First-principles data

Crystal; Space group; Functional; Result
SiTe; No. 160; optB86b-vdW; "unit cell volume (hexagonal axes) 150.4 Å³; number of atoms in the cell 6; volume per atom 25.07 Å³"
CaAl₂P₂; No. 166; DFT (r2SCAN); "unit cell volume (hexagonal axes) 320.4 Å³; number of atoms in the cell 15"
NbCoSi; No. 129; DFT (LDA); unit cell volume (Z = 2) 77.82 Å³
PbGe₃O₈; No. 10; DFT-PBEsol; "unit cell volume 126.3 Å³; number of atoms in the cell 12"
ZnPtF₆; No. 148; DFT-PBEsol; "unit cell volume (hexagonal axes) 295.9 Å³; number of formula units Z 3"
Co₂NiAl₃; No. 65; EAM (force field); "unit cell volume 157.8 Å³; number of atoms in the cell 12"
IrAu5; C2/m; DFT (r2SCAN); unit cell volume (Z = 2) 203.4 Å³
TiAlC₂; No. 123; DFT (r2SCAN); "unit cell volume 39.87 Å³; number of atoms in the cell 4"
Nb₄ReMo; No. 65; PET-OMat-S (machine-learned potential); unit cell volume (Z = 2) 206.8 Å³
KAg₂ScCl₆; No. 146; r2SCAN+rVV10; "unit cell volume (hexagonal axes) 760.2 Å³; number of atoms in the cell 30"
MoSSe; No. 186; PBE+D3(BJ); unit cell volume (6 atoms) 110.3 Å³
chalcopyrite ZnSiN₂; -; DFT-PBEsol; unit cell volume (Z = 4) 163.3 Å³
Tl₃AsSe₂S; No. 8; DFT (r2SCAN); unit cell volume (14 atoms) 411.7 Å³
L10 ZrHg; -; DFT-PBEsol; "unit cell volume 40.94 Å³; number of formula units Z 1"
CsBiO2; Pbcm; r2SCAN+rVV10; "unit cell volume 382.1 Å³; number of formula units Z 4"
BaSrTi₂O₆; No. 107; DFT-PBE; unit cell volume (20 atoms) 256.4 Å³
MgPtRhIn; F-43m; rSCAN; "unit cell volume (16 atoms) 258.2 Å³; volume per atom 16.14 Å³"
LiMnO2; P21; r2SCAN+U+rVV10; "unit cell volume (Z = 2) 74.16 Å³; volume per atom 9.270 Å³"
KBaTeF; No. 129; hybrid DFT (HSE06); unit cell volume (Z = 2) 248.8 Å³
BaSr₅ZrO₈; No. 71; DFT (r2SCAN); unit cell volume (30 atoms) 541.8 Å³
CuAuSn; No. 216; PET-OMAD-S (machine-learned potential); "unit cell volume 223.0 Å³; number of atoms in the cell 12"
Cs₂PbF₄; No. 139; DFT (r2SCAN); unit cell volume (14 atoms) 346.6 Å³
Mg₅Zn; No. 38; DFT (r2SCAN); unit cell volume (12 atoms) 249.4 Å³
In₂Al₃P₂As₃; No. 160; DFT (r2SCAN); unit cell volume (hexagonal axes, 30 atoms) 718.7 Å³